DFT results

Ca1 O8 Pb2 Sr5 in No. 121, carriers: holes by HSE06 with spin-orbit coupling where it matters, at 300 K -> density-of-states mass of the holes in HSE06 0.28 mₑ
Ti8O13 in P-1, carriers: holes by HSE06 with spin-orbit coupling where it matters, at 300 K (remark: without spin-orbit coupling) -> density-of-states mass of the holes in HSE06 3.66 mₑ